Calculated properties

In3Ga2AlAs6 (space group P3m1)
functional: DFT-r2SCAN
cell volume V (Z = 1): 307.2 Å³

rhombohedral Ba2AuP (space group R3m, No. 160)
functional: N12
unit-cell volume (hexagonal axes, Z = 3): 430.6 Å³
volume per atom: 35.88 Å³

monoclinic TlZnI3 (space group C2/m, No. 12)
functional: rev-vdW-DF2
unit cell volume: 767.6 Å³
number of atoms in the cell: 20

tetragonal Sr2ZrNbO6 (space group P4/m, No. 83)
functional: DFT-PBEsol
unit-cell volume: 132.5 Å³
number of atoms in the cell: 10

Pb2SnSe2Te (space group I4/mmm)
functional: MACE-MPA-0 (machine-learned potential)
unit cell volume: 372.2 Å³
number of atoms in the cell: 12

triclinic CaTi2O5 (space group P-1, No. 2)
functional: DFT-PBEsol
unit cell volume (16 atoms): 194.6 Å³

orthorhombic Mg2ScTi3C2Sn2 (space group Fmmm, No. 69)
functional: SevenNet-0 (machine-learned potential)
volume of the conventional unit cell: 656.5 Å³
number of formula units Z: 4
volume per atom: 16.41 Å³

RbKMg2Sb2 (space group P4mm)
functional: r²SCAN+D3(BJ)
cell volume V: 193.5 Å³
number of formula units Z: 1

α-BeI2 (space group Ibam)
functional: PBE+D3(BJ)
volume of the conventional unit cell: 400.3 Å³
number of formula units Z: 4

tetragonal Sn6Ge2Te3Se5 (space group I4/mmm, No. 139)
functional: DFT-PBEsol
unit cell volume: 854.5 Å³
number of atoms in the cell: 32
volume per atom: 26.70 Å³

monoclinic Si7Se12S2 (space group C2, No. 5)
functional: DFT-HSE06
unit cell volume (42 atoms): 1904 Å³
volume per atom: 45.33 Å³

triclinic Hf2ZrSnS8 (space group P1, No. 1)
functional: r²SCAN+D3(BJ)
volume of the conventional unit cell: 543.6 Å³
number of atoms in the cell: 24